According to PET-OMAD-S (machine-learned potential), face-centered cubic elemental lead (at 4 GPa) has an isotropic aggregate VP of 2.469 km s⁻¹, a transverse elastic wave velocity in the polycrystal of 0.961 km s⁻¹ and a θD from the mean sound velocity of 107.2 K. When Pb (Fm-3m) at ambient pressure is measured, the longitudinal speed of sound is 2160 m/s (298 K, annealed), the transverse speed of sound is 0.7 km/s (isotropic) and the Debye temperature is 86 K (bulk metal).
According to DFT-PBEsol, TiPt2 in Cmmm has a V/N of 14.9 A^3/atom.
At the DFT (LDA) level, IrCuAl2 in No. 123 shows a calculated bandgap energy of 0.00 eV.
At the DFT-r2SCAN level, Li3MoAl2 in P4/nmm (no spin) shows a ρ of 2.67 g/cm^3, a crystal binding energy relative to isolated atoms of 2.98 eV/atom and a DOS at the Fermi level of 0.45 per eV per atom.
According to DFT-r2SCAN, europium(II) thiocyanate (Eu(SCN)2) in No. 15 has an E_f of -0.54 eV/atom.
At the r²SCAN+rVV10 level, GaSbCl6 in No. 14 shows an E_f of -1.24 eV/atom.
At the DFT-r2SCAN level, Mg2NbN3 in No. 8 shows a magnetization M of 0.00 μB per atom.
According to DFT-PBE, Gd3Pd2N3 in I4/mmm has a V/N of 16.0 A^3/atom.
At the DFT-r2SCAN level, Cs3Ta3O6(BO3)2 in P31m shows a magnetization M of 0.00 μB per atom.
According to DFT-PBE, NpRh2Ge2 in No. 139 has a V/N of 17.9 A^3/atom.
At the a calculation of effective masses (r²SCAN on HSE06's structure, without spin-orbit coupling) level, LiZn2ScO4 in No. 166 shows an average hole effective mass of 2.18 mₑ, an electron DOS mass of 0.39 mₑ, a minimum directional electron effective mass of 0.37 mₑ, an electron effective mass in the heaviest direction of 0.44 mₑ, an energy separation to the next conduction band at the CBM of 1.21 eV and a valence-band DOS effective mass of 3.99 mₑ.
According to r²SCAN+rVV10, NaH6TeO6F in No. 146 has a V/N of 9.1 A^3/atom.
According to r²SCAN+rVV10, CaMnNH in P4/nmm has a maximum local magnetic moment of 3.20 Bohr magnetons, a magnetization of 0.00 T and a lowest energy among non-FM spin configurations, referenced to FM of -638.1 meV per magnetic atom.
At the DFT-r2SCAN level, Ti3Mo3Ge2C in No. 189 shows a ρ of 7.63 g/cm^3, a crystal binding energy relative to isolated atoms of 5.60 eV/atom and a DOS at the Fermi level of 0.49 per eV per atom.
At the DD-r²SCANH with spin-orbit coupling level, Na2CdGeS4 in I-4 shows a calculated bandgap energy of 4.30 eV.
According to r²SCAN+D4, CdI2-type germanium(II) iodide has a magnetization M of 0.00 μB per atom.
At the optB88-vdW level, PdPtTe2 in No. 160 shows an E_f of -0.19 eV/atom.
According to DFT (LDA), MgZnSn in No. 216 (remark: without LO-TO splitting) has a highest Γ-point phonon frequency of 205 cm⁻¹.
According to PBE+D3(BJ), a 2D slab of TiPI in No. 156 (4 layers thick) has an energy of cleavage of 0.71 J/m^2.
At the r²SCAN+rVV10 level, MnGe3Te4 in No. 160 shows an electron DOS mass of 0.92 mₑ, a minimum directional electron effective mass of 0.23 mₑ, an electron effective mass in the heaviest direction of 0.26 mₑ, an energy separation to the next conduction band at the CBM of 0.57 eV, a valence-band DOS effective mass of 0.33 mₑ and a smallest principal effective mass of holes of 0.15 mₑ.
According to DFT-r2SCAN, RhBe in No. 221 has a ρ of 8.80 g/cm^3, a decomposition energy (negative if stable) of -70 meV per atom, a crystal binding energy relative to isolated atoms of 5.25 eV/atom and a DOS at the Fermi level of 0.62 per eV per atom. In experiments on it, the density is 9.036 g/cm³ (X-ray density).
According to DFT-PBE, Mg3Zn3SSe5 in No. 8 ((2,2) superlattice) has a V/N of 24.6 A^3/atom.
At the DFT-r2SCAN level, NaIn2 in No. 194 shows a lowest q = 0 optical phonon frequency ν_opt (minus sign if imaginary) of 40.66 cm⁻¹.
According to SCAN, Hf2Ge in No. 140 has a near-Fermi-level density of states (DOS, window half-width ≈ 0.2 eV) of 0.369 states/eV per atom.